First-principles data

According to PBE+D3(BJ), Sn2S3Se in Pmc2_1 has a unit cell volume of 281.3 Å³ and a number of atoms in the cell of 12.
According to DFT (PBEsol), WPtNi2 in I-4m2 has a unit-cell volume of 101.8 Å³ and a number of atoms in the cell of 8.
At the DFT (r2SCAN) level, Th2NiP2 in P63/mmc shows a cell volume V (Z = 2) of 208.8 Å³ and a volume per atom of 20.88 Å³.
According to r2SCAN+U, FeZrO4 in P-1 has a unit cell volume of 538.6 Å³ and a number of formula units Z of 8.
At the DFT (r2SCAN) level, Ra2BaPt2 in R-3m shows a unit-cell volume (hexagonal axes, Z = 3) of 642.4 Å³.
According to vdW-DF-cx, 1T-manganese diselenide has a volume of the unit cell of 59.25 Å³ and a number of formula units Z of 1.
At the revPBE+D3 level, B2 YIr shows a unit cell volume of 38.54 Å³ and a number of atoms in the cell of 2.
At the spline MEAM (force field) level, W (wolfram) in Pm-3n shows a volume of the unit cell of 127.0 Å³ and a number of atoms in the cell of 8.